r2SCAN + SOC predicts that SrZrSe3 in Pnma (remark: The undoped crystal's own electrons and holes change the coefficient by 10 μV/K or more up to 10¹⁸ per cm³ at 600 K and up to 10¹⁹ at 900 K, and the second set's often at heavier doping and lower temperature too. Those values hang on the gap, and on giving electrons and holes the same relaxation time. r2SCAN usually makes a gap too narrow. HSE06 gives these bands a gap of 0.69 eV) has an intrinsic Seebeck coefficient along the c axis at 300 K of 64 uV/K.
r2SCAN + SOC predicts that SrCaMgSbP in Cmc2$_{1}$, #36 (remark: The undoped crystal's own electrons and holes change the coefficient by 10 μV/K or more up to 10¹⁸ per cm³ at 900 K, and the second set's often at heavier doping and lower temperature too. Those values hang on the gap, and on giving electrons and holes the same relaxation time. r2SCAN usually makes a gap too narrow. HSE06 gives these bands a gap of 1.39 eV) has a Seebeck coefficient S of the undoped material at 600 K of -310 uV/K and a Seebeck coefficient S of the undoped material at 900 K of -217 uV/K.
r2SCAN + SOC gives BaCu2S2 in I4/mmm (remark: The undoped crystal's own electrons and holes change the coefficient by 10 μV/K or more up to 10¹⁸ per cm³ at 600 K and up to 10¹⁹ at 900 K, and the second set's often at heavier doping and lower temperature too. Those values, of which some even have their sign reversed, hang on the gap, and on giving electrons and holes the same relaxation time. r2SCAN usually makes a gap too narrow. HSE06 gives these bands a gap of 1.45 eV) a Seebeck coefficient S of the undoped material at 600 K of -436 uV/K and a Seebeck coefficient S of the undoped material at 900 K of -292 uV/K.
HSE06 + SOC gives ordered InAs$_{0.5}$P$_{0.5}$ in I-42d, #122 a Seebeck coefficient S of the undoped material at 600 K of -552 uV/K and a Seebeck coefficient S of the undoped material at 900 K of -350 uV/K.
HSE06 + SOC gives WGe$_{2}$ in I4/mmm, #139 an intrinsic a-axis thermopower at 300 K of 4 uV/K, an intrinsic a-axis thermopower at 600 K of 10 uV/K, an intrinsic a-axis thermopower at 900 K of 17 uV/K, an intrinsic Seebeck coefficient along the c axis at 300 K of -21 uV/K, an intrinsic Seebeck coefficient along the c axis at 600 K of -47 uV/K and an intrinsic Seebeck coefficient along the c axis at 900 K of -69 uV/K.
r2SCAN + SOC predicts that Ba$_{2}$CaBi$_{2}$ in Cmc2$_{1}$, #36 (remark: The undoped crystal's own electrons and holes change the coefficient by 10 μV/K or more up to 10¹⁸ per cm³ at 900 K, and the second set's often at heavier doping and lower temperature too. Those values hang on the gap, and on giving electrons and holes the same relaxation time. r2SCAN usually makes a gap too narrow) has an intrinsic a-axis thermopower at 600 K of -398 uV/K, an intrinsic a-axis thermopower at 900 K of -295 uV/K, an intrinsic S$_{bb}$(600 K) of -587 uV/K, an intrinsic S$_{bb}$(900 K) of -386 uV/K and an intrinsic Seebeck coefficient along the c axis at 900 K of -164 uV/K.
HSE06 + SOC gives wurtzite GaAs in P63mc a Seebeck coefficient S of the undoped material at 600 K of -757 uV/K and a Seebeck coefficient S of the undoped material at 900 K of -527 uV/K.
r2SCAN + SOC gives DyCu4In intermetallic in F-43m, #216 (remark: The undoped crystal's own electrons and holes change the coefficient by 10 μV/K or more up to 10²¹ per cm³ at 300 K, up to 10²¹ at 600 K and up to 10²¹ at 900 K, and the second set's often at heavier doping and lower temperature too. Those values hang on the overlap, and on giving electrons and holes the same relaxation time. r2SCAN can close a real gap. In the DFT code and without spin-orbit coupling, HSE06 gives these bands no gap) a Seebeck coefficient S of the undoped material at 300 K of 15 uV/K, a Seebeck coefficient S of the undoped material at 600 K of 13 uV/K and a Seebeck coefficient S of the undoped material at 900 K of 10 uV/K.
HSE06 + SOC predicts that HfZr$_{2}$N$_{4}$ in Cmcm, #63 has an intrinsic a-axis thermopower at 600 K of -608 uV/K, an intrinsic a-axis thermopower at 900 K of -427 uV/K, an intrinsic S$_{bb}$(600 K) of -345 uV/K, an intrinsic S$_{bb}$(900 K) of -235 uV/K, an intrinsic Seebeck coefficient along the c axis at 600 K of 279 uV/K and an intrinsic Seebeck coefficient along the c axis at 900 K of 222 uV/K.
HSE06 + SOC gives orthorhombic antiperovskite Ca$_{3}$AsN a Seebeck coefficient S of the undoped material at 900 K of -119 uV/K.
r2SCAN + SOC predicts that HoTe$_{3}$ in Cmcm, #63 (remark: The undoped crystal's own electrons and holes change the coefficient by 10 μV/K or more up to 10²¹ per cm³ at 300 K, up to 10²¹ at 600 K and up to 10²¹ at 900 K, and the second set's often at heavier doping and lower temperature too. Those values, of which some even have their sign reversed, hang on the overlap, and on giving electrons and holes the same relaxation time. r2SCAN can close a real gap) has an intrinsic Seebeck coefficient along the c axis at 300 K of -4 uV/K, an intrinsic Seebeck coefficient along the c axis at 600 K of -6 uV/K and an intrinsic Seebeck coefficient along the c axis at 900 K of -9 uV/K.
HSE06 + SOC predicts that CaP in P-62m, #189 has an intrinsic a-axis thermopower at 600 K of 525 uV/K, an intrinsic a-axis thermopower at 900 K of 353 uV/K, an intrinsic Seebeck coefficient along the c axis at 600 K of -537 uV/K and an intrinsic Seebeck coefficient along the c axis at 900 K of -379 uV/K.
r2SCAN + SOC gives Sr$_{3}$GaP$_{3}$ in Cmce, #64 (remark: The undoped crystal's own electrons and holes change the coefficient by 10 μV/K or more up to 10¹⁸ per cm³ at 900 K, and the second set's often at heavier doping and lower temperature too. Those values hang on the gap, and on giving electrons and holes the same relaxation time. r2SCAN usually makes a gap too narrow. HSE06 gives these bands a gap of 1.37 eV) an intrinsic a-axis thermopower at 600 K of -421 uV/K, an intrinsic a-axis thermopower at 900 K of -308 uV/K, an intrinsic S$_{bb}$(600 K) of -319 uV/K, an intrinsic S$_{bb}$(900 K) of -239 uV/K, an intrinsic Seebeck coefficient along the c axis at 600 K of -153 uV/K and an intrinsic Seebeck coefficient along the c axis at 900 K of -246 uV/K.
r2SCAN + SOC gives Ag$_{2}$VO$_{2}$(AsO$_{4}$) in P-1, #2 (remark: The undoped crystal's own electrons and holes change the coefficient by 10 μV/K or more up to 10¹⁸ per cm³ at 900 K, and the second set's often at heavier doping and lower temperature too. Those values hang on the gap, and on giving electrons and holes the same relaxation time. r2SCAN usually makes a gap too narrow. HSE06 gives these bands a gap of 2.88 eV; The holes are so heavy that they may hop rather than move in bands, which the calculation assumes) a Seebeck coefficient along the maximum-conductivity direction at zero doping and T = 900 K of -820 uV/K, a 900 K undoped thermopower along the axis of second-highest σ of 67 uV/K and an intrinsic Seebeck coefficient along the least conductive principal axis at 900 K of 346 uV/K.
r2SCAN + SOC predicts that SrCaMgAs$_{2}$ in Cmc2$_{1}$, #36 has an intrinsic a-axis thermopower at 600 K of -888 uV/K, an intrinsic a-axis thermopower at 900 K of -624 uV/K, an intrinsic S$_{bb}$(600 K) of -113 uV/K, an intrinsic S$_{bb}$(900 K) of -150 uV/K, an intrinsic Seebeck coefficient along the c axis at 600 K of 607 uV/K and an intrinsic Seebeck coefficient along the c axis at 900 K of 364 uV/K.
HSE06 + SOC gives Sr$_{3}$Al$_{2}$Sn$_{2}$ in Immm, #71 a Seebeck coefficient S of the undoped material at 300 K of -2 uV/K, a Seebeck coefficient S of the undoped material at 600 K of -4 uV/K and a Seebeck coefficient S of the undoped material at 900 K of -7 uV/K.